Formula & System & Theory & Remark & Theoretical optical bandgap [eV] & observed \\
\hline
CsCl-type thallous bromide & cell and ions relaxed in r2SCAN+rVV10 & G0W0 and the Wannier-Mott model, for the lowest exciton, which may be dark or indirect & with the binding by the Wannier–Mott model & 3.21 & band gap = 2.8 eV \\